Simulation summary

- monoclinic Fe3 Li4 Ni1 O16 P4 (Pm): r²SCAN+U, with HSE06's ε∞ maximum phonon frequency ω_max at Γ (with NAC) 1171 cm^-1, static birefringence 0.133
- orthorhombic Ca3 Fe1 Ge2 O8 (Pmc2_1): r²SCAN+U, with HSE06's ε∞ maximum phonon frequency ω_max at Γ (with NAC) 818 cm^-1, polar coupling factor 1/ε(∞) − 1/ε(0) 0.211